* MnFeF5 (P21/c): r2SCAN+U incompressibility 68 GPa
* C6H24Br2N4O2 (P21/c): r2SCAN+rVV10 formation energy from the elements -0.4 eV per atom
* RbKCoCl4 (P21/m): r2SCAN+U+rVV10 largest magnetic moment from the spin density integrated over an atomic sphere 2.56 Bohr magnetons
* Hf2CP (R-3m): r²SCAN asymmetry parameter of the electric field gradient at P 0.00
* FeOs2O8 (P-3): r²SCAN Curie temp. 603 K, MFA critical temperature Tc 983 K, θCW 983 K, bandwidth of spin-wave excitations 368 meV
* Cu3Mo2O9 (P-1): r²SCAN calculated lowest direct bandgap 1.26 eV
* α-gallium(III) nitride, S–F defect pair (S_N–F_i): HSE06 (remark: shallow levels aren't counted) minimum stable defect charge q 0 e
* PuP4O12 (P-1): r²SCAN unsigned on-site spin magnetic moment (Pu, w/ SOC) 3.45 Bohr magnetons, total ms (with SOC) 3.85 μB per formula unit
* Rb6V3Br14 (P3): r2SCAN+U+rVV10 distance to the convex hull 71 meV atom⁻¹, mass density 3.67 g/cm³
* BaAgCuS2 (Cmme): r²SCAN incompressibility 56 GPa
* ZrSn2O6 (Pbcn): r²SCAN ⟨γ⟩_Wulff 1.45 J/m², Wulff area ratio A_{hkl}/A_total for the dominant form 56 %, equilibrium morphology flatness 1.05, crystal elongation from the Wulff construction 1.05, sphericity of the Wulff shape 0.93, ΔEf (5 nm particle) -2.322 eV per atom
* bismuth orthovanadate (Pbcn), O self-interstitial (O_i): r2SCAN with HSE06 band edges ZPL position for electron capture by a center of charge +1 2.44 eV, E_rel (e⁻ capture at q = +1) 1.39 eV, free-to-bound emission peak (radiative electron capture, initial q = +1) 1.04 eV, emission FWHM at 300 K for electron capture in charge state +1 0.75 eV
* RbLu(SO4)2 (P2/c): r2SCAN shifted to the HSE06 gap RI at 589 nm (24° from the c axis) 1.62, index of refraction for b-polarized light (589 nm) 1.65, index of refraction at 589 nm along a principal axis tilted 18° from a 1.66
* V3Mn2Ru (P4/mmm), (100) surface, ending in half a plane of V over Mn2Ru: r²SCAN magnetization integrated within the sphere around each topmost V atom 2.24 Bohr magnetons, magnetization integrated within the sphere around each topmost Ru atom 0.78 Bohr magnetons
* CaFe4Al8 (I4/mmm): r²SCAN MCIA on diamond(001) (strain ≤ 2%) 63 Å², lattice-mismatch strain for the best simple fit to a diamond(001) substrate 18.7 %
* YIn(BO3)2 (R-3), at 600 K: r²SCAN lattice thermal conductivity 5.1 W/m·K, lattice thermal conductivity κl in the absence of isotopic disorder 5.2 W/m·K, phonon thermal conductivity κph in grains of size 100 nm 4.0 W/m·K, thermal diffusivity of the lattice 1.6 mm²/s, constant-volume heat capacity 3.16 MJ/(m³ K), heat-capacity-weighted mean anharmonic linewidth relative to frequency (%) 3.1
* dicobalt germanide (Pnma), single antimony impurity atom: r²SCAN (remark: it replaces Ge) solution enthalpy at the solid solubility limit 0.90 eV, volume change 6.6 Å³ per solute atom
* La2Au2Ga (P4/mbm): r²SCAN main component Vzz of the EFG tensor at La 2.38 ×10²¹ V/m², magnitude of the La quadrupole coupling constant 11.9 MHz, frequency of the uppermost La NQR line 2.50 MHz, main component Vzz of the EFG tensor at Ga 2.02 ×10²¹ V/m², asymmetry parameter of the electric field gradient at Ga 0.00
* amorphous Si61Al15Mg13B11 oxynitride with 46% N: r2SCAN+rVV10 (remark: a learned potential made the glass) speed of sound (longitudinal) 8.06 km/s, transverse sound speed cT 4.66 km/s
* ordered GeSe0.25S0.75 (Pm): r2SCAN and r2SCAN+rVV10 index of refraction (polarization at polar angle 1° from z, azimuth 0° from x) 2.482, index of refraction (polarization at polar angle 89° from z, azimuth 180° from x) 3.675, refractive index for light polarized along the b axis 4.169
* Ni2FeAl (Fm-3m): r²SCAN Drude plasma frequency 6.55 eV, rms electron group velocity at EF 4.32 ×10⁵ m/s, figure of merit ρ0λ 6.91 ×10⁻¹⁶ Ω m², transport spin polarisation 67 %
* ML WS2 covered by a-Si0.7Zn0.3O1.7: r2SCAN with hybrid band edges (remark: a learned potential made the glass; this method failed its lab check) conduction-band offset ΔEc (Si0.7Zn0.3O1.7 relative to WS2) 1.746 eV, valence-band offset ΔEv (hole barrier) 3.765 eV
* Cs3PtH5 (P4/mbm): r²SCAN shear modulus 5.2 GPa, modulus of elasticity 14.0 GPa, Poisson's coefficient ν 0.34, mass density 4.80 g/cm³, bulk modulus 14.1 GPa, elastic anisotropy index Aᵁ 1.9
* V6Ga2C (I4/mmm): r²SCAN imaginary part of the dielectric constant due to interband transitions at 0.5 eV 70, imaginary part of the dielectric constant due to interband transitions at 0.75 eV 43, imaginary part of the dielectric constant due to interband transitions at 1 eV 38, imaginary part of the dielectric constant due to interband transitions at 1.25 eV 36, imaginary part of the dielectric constant due to interband transitions at 1.5 eV 32, imaginary part of the dielectric constant due to interband transitions at 2 eV 22